Crystal  Space group  Case  Functional  Remark  Result
CoAu2(CN)8·8H2O  P-1  -  r2SCAN+rVV10  -  electron density-of-states effective mass 11 m_0; effective density of states in the conduction band at room temperature 8.9e+20 per cm³; gap to the next-higher conduction band in the same spin channel 0.15 eV; energy separation to the opposite-spin conduction band minimum 0.25 eV; valence-band hole effective mass 19 m_0; density of states effective mass of holes 12 m_0
BiMgBaF  P4/nmm  Ba-site vacancy, in the growth that favours it most  r2SCAN+rVV10 with HSE06 band edges  further charges may be stable  formation energy at the VBM for charge state 0 3.49 eV; formation energy at the VBM for charge state -1 3.54 eV; formation energy at the VBM for charge state -2 3.73 eV
CdI2-type vanadium(IV) telluride  -  -4.5% biaxial strain in the (0001) plane  LDA  -  minimum optical phonon frequency ω$_{min}$ at the Γ point (imaginary modes negative) 108.0 1/cm
molybdenum(IV) bromide  C2/m  -  PBEsol+DMFT  -  largest long-lived d-shell local moment in the paramagnetic state 0.805 μ_B; max. instantaneous d moment 1.879 μ_B; quasiparticle mass enhancement factor m*/m$_{b}$ 1.654